CsLiSO₃·2H₂O [#8], hole transport | HSE06 + spin-orbit coupling | maximum PF/τ at 300 K: 12 ×10¹⁰ W/(m K² s) | maximum PF/τ at 600 K: 16 ×10¹⁰ W/(m K² s) | maximum PF/τ at 900 K: 15 ×10¹⁰ W/(m K² s)
ordered In₀.₅Al₀.₅As [#160], hole transport | r²SCAN + spin-orbit coupling | maximum S²σ/τ at 300 K for abs(S) ≥ 100 μV/K: 5.3 ×10¹⁰ W/(m K² s) | maximum S²σ/τ at 600 K for abs(S) ≥ 100 μV/K: 21 ×10¹⁰ W/(m K² s)
La₂HfN₂Se₂ [#139], hole transport | HSE06 + spin-orbit coupling | maximum S²σ/τ at 300 K for abs(S) ≥ 100 μV/K: 3.2 ×10¹⁰ W/(m K² s)
Pt₃In₇ [#229], electrons in the conduction band | r²SCAN + spin-orbit coupling (remark: The undoped crystal's own electrons and holes change the coefficient by 10 μV/K or more up to 10²¹ per cm³ at 300 K, up to 10²¹ at 600 K and up to 10²¹ at 900 K, and the second set's often at heavier doping and lower temperature too. Those values, of which some even have their sign reversed, hang on the overlap, and on giving electrons and holes the same relaxation time. HSE06 gives these bands no gap) | maximum PF/τ at 300 K: 0.065 ×10¹⁰ W/(m K² s) | maximum PF/τ at 600 K: 0.13 ×10¹⁰ W/(m K² s) | maximum PF/τ at 900 K: 0.15 ×10¹⁰ W/(m K² s)
Mg5TeSe4 [I-4m2], holes | HSE06 + spin-orbit coupling | maximum PF/τ at 300 K: 24 ×10¹⁰ W/(m K² s) | maximum PF/τ at 600 K: 39 ×10¹⁰ W/(m K² s) | maximum PF/τ at 900 K: 46 ×10¹⁰ W/(m K² s)
ZrGe₂F₈ [#12], electrons in the conduction band | HSE06 + spin-orbit coupling | maximum PF/τ at 300 K: 15 ×10¹⁰ W/(m K² s) | maximum PF/τ at 600 K: 19 ×10¹⁰ W/(m K² s) | maximum PF/τ at 900 K: 18 ×10¹⁰ W/(m K² s)
monazite-type calcium selenate [#14], electrons in the conduction band | r²SCAN + spin-orbit coupling | maximum PF/τ at 300 K: 3.0 ×10¹⁰ W/(m K² s) | maximum PF/τ at 600 K: 8.2 ×10¹⁰ W/(m K² s) | maximum PF/τ at 900 K: 14 ×10¹⁰ W/(m K² s)
ZrTeO5 [C2/c], electrons | r²SCAN + spin-orbit coupling | maximum S²σ/τ at 900 K for abs(S) ≥ 100 μV/K: 19 ×10¹⁰ W/(m K² s)